Computed values

hexagonal PaUTi (space group P6$_3$/mmc) was studied in PBE, where its total magnetic moment per formula unit equals 0.00 Bohr magnetons. Within LAK, tetragonal TiNiCuAl (space group P4mm) (remark: another spin order may be lower) is found to have a magnetic moment of 1.20 μB per formula unit.